Simulation summary

PET-OMat-S (machine-learned potential) predicts that zincblende GaSb in F-43m has a unit cell volume of 240.1 Å³ and a number of formula units Z of 4. PET-MAD-S 1.6 (machine-learned potential) predicts that MoSiC2 in P3m1 has a cell volume of 46.35 Å³, a number of atoms in the cell of 4 and a volume per atom of 11.59 Å³. MS2 gives matlockite-type LaOCl a unit cell volume of 116.0 Å³ and a number of atoms in the cell of 6. HSE06+D3 predicts that LiInSe in Pnma has a cell volume (Z = 4) of 254.9 Å³ and a volume per atom of 21.24 Å³. r²SCAN predicts that Cd2PtPd2Na in P4/mmm has a unit-cell volume of 104.9 Å³ and a number of atoms in the cell of 6. GGA-PBEsol gives Rh3Sc2Y in P4/mmm a unit-cell volume of 103.3 Å³ and a number of atoms in the cell of 6. MACE-MPA-0 (machine-learned potential) predicts that Sn2Zn2GeO8 in C2/m has a volume of the unit cell (Z = 2) of 353.8 Å³. LDA gives Hg3MgSeSTe2 in Pm a volume of the conventional unit cell of 236.8 Å³ and a number of formula units Z of 1. r²SCAN predicts that chalcopyrite GaCuS2 has a conventional cell volume of 297.4 Å³, a number of formula units Z of 4 and a volume per atom of 18.59 Å³. SevenNet-0 (machine-learned potential) predicts that HfIrPd in Cmcm (remark: doubtful: it relaxed to a cell whose proportions differ from the given one's by over 8%) has a cell volume of 202.5 Å³, a number of formula units Z of 4 and a volume per atom of 16.87 Å³. PET-OMat-S (machine-learned potential) predicts that Pu4BiSb3 in Pm-3m has a cell volume (Z = 1) of 250.1 Å³. r²SCAN gives Mg3Te2S in Cc a unit cell volume (Z = 4) of 710.1 Å³.